Computed values

r2SCAN + SOC predicts that θ-TaN (P-6m2) (remark: The undoped crystal's own electrons and holes change the coefficient by 10 μV/K or more up to 10¹⁹ per cm³ at 300 K, up to 10²⁰ at 600 K and up to 10²⁰ at 900 K, and the second set's often at heavier doping and lower temperature too. Those values hang on the overlap, and on giving electrons and holes the same relaxation time. r2SCAN can close a real gap. HSE06 gives these bands no gap) has an intrinsic S at 300 K of 16 μV/K, an intrinsic S at 600 K of 38 μV/K and an intrinsic S at 900 K of 51 μV/K.
HSE06 + SOC predicts that TlGaSe2 (I4/mcm) has an undoped a-axis Seebeck coefficient at 600 K of 161 μV/K, an undoped a-axis Seebeck coefficient at 900 K of 117 μV/K, an intrinsic c-axis thermopower at 600 K of -672 μV/K and an intrinsic c-axis thermopower at 900 K of -489 μV/K.
r2SCAN + SOC predicts that hexagonal GaTe (remark: The undoped crystal's own electrons and holes change the coefficient by 10 μV/K or more up to 10¹⁸ per cm³ at 600 K and up to 10¹⁹ at 900 K, and the second set's often at heavier doping and lower temperature too. Those values hang on the gap, and on giving electrons and holes the same relaxation time. r2SCAN usually makes a gap too narrow. HSE06 gives these bands a gap of 0.78 eV) has an intrinsic S at 600 K of -53 μV/K.
r2SCAN + SOC predicts that LiSrAs (Pnma) has an undoped a-axis Seebeck coefficient at 900 K of 248 μV/K, an intrinsic Seebeck coefficient along the b axis at 900 K of -383 μV/K and an intrinsic c-axis thermopower at 900 K of 115 μV/K.
r2SCAN + SOC gives orthorhombic SiP (Cmc21) an intrinsic S at 900 K of -479 μV/K.